Calculated properties

crystal & space group & case & method & result & lab value \\
\hline
Ti4NbC3N2 & C2/m & - & DFT-r2SCAN & calculated VBM–CBM gap 0.00 eV & - \\
Th3Si2 & P4/mbm & - & PET-OMat (a learned potential that was trained on PBE), at its own relaxed structure and not DFT's & formation energy from the elements -0.65 eV/atom & formation enthalpy = -279.6 kJ/mol (298 K) \\
ScAgGa & P-6m2 & -0.75% uniaxial deformation along [1-100] & DFT-PBEsol & volume 17.8 A^3/atom & - \\
Ag2InAsSe4 & P1 & - & r2SCAN+rVV10 & C24 -3.2 GPa; C25 3.0 GPa; C26 2.4 GPa; C34 -0.9 GPa; C35 2.1 GPa; C36 2.7 GPa & - \\